Computed values

formula & space group & system & functional & remark & result \\
\hline
KH2F8As & No. 12 & - & HSE & - & computed minimum direct band gap 8.35 eV; computed band gap with SOC 8.30 eV \\
CsRbV2N4 & F-43m & - & N12-SX & doubtful & mh* (harmonic average over directions) 0.311 m0 \\
HfPd6Al & Cmmm & P4/mmm order & r²SCAN & - & lattice parameter a 5.583 Å; lattice parameter b 5.585 Å; lattice constant c 7.776 Å; density ρ 11.56 g cm⁻³; mean nearest-neighbour distance 2.750 Å \\
rhombohedral Sb2TeSe2(0001) grown on tetragonal K2HgO2(110) & - & - & r²SCAN+rVV10 & - & work of separation W_sep 0.276 J/m²; shortest film–substrate distance 3.43 Å \\